According to r2SCAN meta-GGA, V6RuGe in #200 has a bulk modulus B0 of 217 GPa.
According to r2SCAN meta-GGA, NbNi4Al3 in #166 has a bulk modulus B0 of 184 GPa.
According to r2SCAN meta-GGA, CaNb2O6 in P-31m has a bulk modulus B0 of 113 GPa.
At the r2SCAN meta-GGA level, NbS in P-6m2 shows a bulk modulus B0 of 189 GPa.
According to r2SCAN meta-GGA, Mn6CoRu in #123 has a bulk modulus B0 of 113 GPa.
According to r²SCAN+rVV10, In2SbP in Cm has a bulk modulus B0 of 56 GPa.
According to r²SCAN+U, FeCr3O6 in #146 has a bulk modulus B0 of 230 GPa.
At the r2SCAN meta-GGA level, Y4SiS3 in #221 shows a bulk modulus B0 of 89 GPa.
According to PET-MAD-S 1.6 (machine-learned potential), Sc4Te3Se in #221 (Imma order with 50% unlike pairs) has a bulk modulus B0 of 71 GPa.
At the DFT (PBEsol) level, TiRuCu2 in P4/mmm shows a bulk modulus B0 of 200 GPa.
At the r2SCAN meta-GGA level, Sc8N7 in #225 shows a bulk modulus B0 of 190 GPa.
According to r²SCAN+rVV10, C5H12CuN2O4 in #2 has a bulk modulus B0 of 17 GPa.
At the r2SCAN meta-GGA level, Ni5Pt6 in #1 shows a bulk modulus B0 of 219 GPa.
According to r2SCAN meta-GGA, NdFe2Si2 in #139 has a bulk modulus B0 of 121 GPa.
At the r2SCAN meta-GGA level, Y10Sn3Sb3 in P-62m shows a bulk modulus B0 of 68 GPa.
At the DFT (PBEsol) level, NbIr3Ga2 in #123 (at 5 GPa) shows a bulk modulus B0 of 287 GPa.